Computed values

Within DFT-r2SCAN, HfTiZr2N [Pmmm] is found to have a unit cell volume (5 atoms) of 87.30 Å³. Al11CaMn [No. 12] was studied in DFT-r2SCAN, where its unit cell volume equals 441.0 Å³ and its number of atoms in the cell equals 26. Within MACE-MPA-0+D3(BJ) (machine-learned potential), AlKSe2 [No. 122] is found to have a unit cell volume of 441.8 Å³ and a number of formula units Z of 4. Within DFT-PBEsol, AgBiCa [No. 186] is found to have a unit cell volume (6 atoms) of 153.7 Å³ and a volume per atom of 25.61 Å³. Ag2O4Sc [No. 88] was studied in DFT-r2SCAN, where its unit cell volume (Z = 4) equals 323.7 Å³. Within MACE-MPA-0 (machine-learned potential), LiBiO3 [R-3c] is found to have a unit cell volume (hexagonal axes, Z = 6) of 374.9 Å³. Within DFT-r2SCAN, MgRh4Zn3Zr4 [No. 107] is found to have a unit cell volume (24 atoms) of 400.1 Å³. Within DFT (LDA), BaLaO6SrTa [No. 146] is found to have a unit cell volume (hexagonal axes, Z = 3) of 453.0 Å³. Within DFT-r2SCAN, Fe4O11Sr4 [No. 65] is found to have a unit cell volume of 453.0 Å³ and a number of formula units Z of 2. Within DFT-PBEsol, Au3Hf2PtZr2 [No. 107] is found to have a unit cell volume (Z = 2) of 301.4 Å³. Ta2Te2V [No. 139] was studied in r2SCAN+rVV10, where its unit cell volume (Z = 2) equals 214.0 Å³. Within DFT-r2SCAN, marcasite P2Ru is found to have a unit cell volume of 87.34 Å³ and a number of atoms in the cell of 6. Within DFT-PBE, N6Sc5Y [No. 12] is found to have a unit cell volume (Z = 2) of 289.8 Å³. Nb2NClF6 [Pma2] was studied in r2SCAN+D4, where its unit cell volume (20 atoms) equals 341.4 Å³ and its volume per atom equals 17.07 Å³. Within r2SCAN+U+rVV10, Cl4OV2 [No. 59] is found to have a unit cell volume (14 atoms) of 310.4 Å³. BaSb [No. 12] was studied in SG4, where its unit cell volume (Z = 4) equals 303.7 Å³. Within DFT-HSE06, FeO8P2SrZn [No. 2] is found to have a unit cell volume (Z = 2) of 315.4 Å³. STe3Zn4 [No. 215] was studied in r2SCAN+rVV10, where its unit cell volume equals 206.1 Å³ and its number of atoms in the cell equals 8. Ag2InO4Sc [No. 164] was studied in DFT-PBEsol, where its unit cell volume equals 112.4 Å³ and its number of formula units Z equals 1. As3Ge [No. 166] was studied in DFT-r2SCAN, where its unit cell volume (hexagonal axes, Z = 6) equals 527.5 Å³. Si2Sn [No. 141] was studied in DFT-r2SCAN, where its unit cell volume equals 295.5 Å³ and its number of formula units Z equals 4. rutile O2Pb was studied in DFT-PBE, where its unit cell volume equals 89.00 Å³ and its number of atoms in the cell equals 6. Within DFT (LDA), Ti [No. 225] is found to have a unit cell volume of 64.20 Å³ and a number of atoms in the cell of 4. Within r2SCAN+rVV10, Be3MgTe4 [No. 31] is found to have a unit cell volume of 399.2 Å³ and a number of formula units Z of 2. Within DFT-r2SCAN, AsMgPd [No. 129] is found to have a unit cell volume (6 atoms) of 106.1 Å³ and a volume per atom of 17.69 Å³. Within DFT-r2SCAN, NaTiF4 [Pbcn] is found to have a unit cell volume (24 atoms) of 314.6 Å³ and a volume per atom of 13.11 Å³. Within PET-OMat-S (machine-learned potential), Mn7Ge [Fm-3m] is found to have a unit cell volume of 385.0 Å³ and a number of atoms in the cell of 32. SrHOBr [C2/m] was studied in SevenNet-l3i5 (machine-learned potential), where its unit cell volume equals 345.1 Å³, its number of atoms in the cell equals 16 and its volume per atom equals 21.57 Å³. Within DFT-HSE06, AlIn3N2PSb [No. 8] is found to have a unit cell volume of 329.2 Å³ and a number of formula units Z of 2. MgO3Si [No. 12] was studied in PET-OMat-S+D3(BJ) (machine-learned potential), where its unit cell volume (20 atoms) equals 183.9 Å³. Mg5SSeTe3 [No. 160] was studied in PET-MAD-S 1.6 (machine-learned potential), where its unit cell volume (hexagonal axes, 30 atoms) equals 892.8 Å³. InPd6V [No. 123] was studied in MACE-MPA-0 (machine-learned potential), where its unit cell volume (Z = 1) equals 125.6 Å³.